Calculated properties

[r2SCAN+rVV10] Si–La–B–O–N glass (30.6 at.% Si, 6.3 at.% La, 2.4 at.% B, 34 at.% O and 26.7 at.% N) (remark: a learned potential made the glass): vibrational entropy at 300 K = 1.67 k_B per atom, zero-point energy = 101 meV/atom